{"compound": "YAlN2", "space_group": "P3m1", "system": "+1% (0001) biaxial strain", "method": "rSCAN", "calculated band gap Eg [eV]": 2.27}
{"compound": "CaCdC2O6", "space_group": "R-3", "method": "vdW-DF-C09", "calculated band gap Eg [eV]": 3.59}